Simulation summary

We ran DFT-r2SCAN on BaRb2S4Zn2 (#12) and found that its unit cell volume is 524.6 Å³ and its number of atoms in the cell is 18.
We ran r²SCAN+U on Al2F9V (#164) and found that its volume of the unit cell (12 atoms) is 150.6 Å³.
We ran DFT-r2SCAN on Ni5Sc3 (#65) and found that its cell volume is 224.3 Å³ and its number of formula units Z is 2.
We ran DFT-PBEsol on Cu2La (#191) and found that its unit cell volume (3 atoms) is 59.25 Å³ and its volume per atom is 19.75 Å³.
When Bi3NbO7 (C2221) is calculated with DFT-PBEsol, the unit-cell volume (44 atoms) is 646.3 Å³.
We ran DFT-r2SCAN on F6MnNi (#148) and found that its conventional cell volume (hexagonal axes) is 273.9 Å³, its number of formula units Z is 3 and its volume per atom is 11.41 Å³.
When Ba8InMg2 (#12) is calculated with DFT-r2SCAN, the unit cell volume is 1122 Å³, the number of formula units Z is 2 and the volume per atom is 51.01 Å³.
We ran DFT-r2SCAN on ZnGe3O7 (C2) and found that its volume of the unit cell is 244.3 Å³ and its number of formula units Z is 2.
When Co4Mn (#87) is calculated with DFT-PBEsol (remark: doubtful), the unit cell volume is 102.8 Å³ and the number of formula units Z is 2.
We ran SevenNet-0 (machine-learned potential) on Nd2NiO4 (#139) and found that its unit cell volume (Z = 2) is 192.6 Å³ and its volume per atom is 13.76 Å³.
When AsSbY2 (#194) is calculated with DFT-PBEsol, the volume of the conventional unit cell is 211.7 Å³ and the number of formula units Z is 2.
When AlSc3Si2 (#63) is calculated with DFT-r2SCAN, the cell volume is 457.4 Å³ and the number of atoms in the cell is 24.